DFT results

Na₃PoF [Pm3̄m] | r²SCAN | volume of the unit cell 107.0 Å³ | number of formula units Z 1 | volume per atom 21.40 Å³
Ag2ZnSnS4 [I-4] | LDA | volume of the conventional unit cell 346.3 Å³ | number of formula units Z 2
Y₃Ge₆N₁₁ [P4bm] | r²SCAN | volume of the conventional unit cell 537.6 Å³ | number of formula units Z 2
NaAlO2 [Fd-3m] | GGA-PBE | unit-cell volume (Z = 8) 516.5 Å³ | volume per atom 16.14 Å³
PbHf₂SiO₈ [P2] | CHGNet 0.3.0 (machine-learned potential) | cell volume 139.2 Å³ | number of formula units Z 1
ordered RbLi₂P₀.₅Sb₀.₅ [Pmm2] | r²SCAN | conventional cell volume (8 atoms) 212.3 Å³
ordered HfGe₀.₂₅Sn₀.₇₅ [P4̄3m] | HSE | cell volume V 266.4 Å³ | number of atoms in the cell 8 | volume per atom 33.30 Å³
SrPbF4 [P4/nmm] | SevenNet-0+D3(BJ) (machine-learned potential) | volume of the unit cell (Z = 2) 197.0 Å³ | volume per atom 16.41 Å³
Na2Li2Ta3NbTe8 [Cm] | GGA-PBEsol | unit cell volume 745.5 Å³ | number of atoms in the cell 32 | volume per atom 23.30 Å³
BaTiTe2H2 [Pmm2] | GGA-PBEsol | volume of the conventional unit cell (Z = 1) 115.7 Å³ | volume per atom 19.29 Å³
LaYGaAl [F4̄3m] | HSE | unit cell volume (16 atoms) 401.8 Å³
ordered In₀.₂₅Al₀.₇₅Sb [Amm2] | GGA-PBEsol | unit-cell volume 487.0 Å³ | number of atoms in the cell 16 | volume per atom 30.43 Å³
ZrVMoSi₆ [P2] | GGA-PBEsol | unit-cell volume 125.8 Å³ | number of formula units Z 1
C3BrN [P21/m] | PET-OMat-S+D3(BJ) (machine-learned potential) | unit-cell volume 193.8 Å³ | number of formula units Z 2 | volume per atom 19.38 Å³
Ca₈CuAu₂ [Cm] | r²SCAN | unit cell volume 713.2 Å³ | number of formula units Z 2
LaNi₂Sn [R3̄m] | GGA-PBEsol | volume of the conventional unit cell (hexagonal axes, 12 atoms) 234.4 Å³
CsMgCuSe₂ [Cmme] | LDA | volume of the conventional unit cell (20 atoms) 528.1 Å³
Pd₃Ag [I4/mmm] | EAM (force field) | unit cell volume 121.3 Å³ | number of formula units Z 2
Ca₄ScTa₃N₈ [R3̄m] | r²SCAN | unit cell volume (hexagonal axes) 585.1 Å³ | number of atoms in the cell 48 | volume per atom 12.19 Å³
Mg2HfFe9 [R-3m] | r²SCAN | conventional cell volume (hexagonal axes) 503.6 Å³ | number of atoms in the cell 36 | volume per atom 13.99 Å³
MgGa₂MoS₆ [C2/c] | r²SCAN | cell volume V 816.0 Å³ | number of atoms in the cell 40 | volume per atom 20.40 Å³
CaNi₅Zn₇ [Imm2] | r²SCAN | cell volume V 351.0 Å³ | number of atoms in the cell 26 | volume per atom 13.50 Å³
Zn4AlAsS4 [I-4] | r²SCAN | unit-cell volume (Z = 2) 405.8 Å³ | volume per atom 20.29 Å³
Ni₃In₂ [P6₃/mmc] | GGA-PBEsol | conventional cell volume 296.9 Å³ | number of atoms in the cell 20